Calculated properties

## trigonal CaMgVI₆ (space group P312)
PBEsol+DMFT results
highest long-lived on-site d-electron moment in the paramagnetic (PM) phase: 3.015 μB
maximum instantaneous local moment of a d shell: 3.099 μB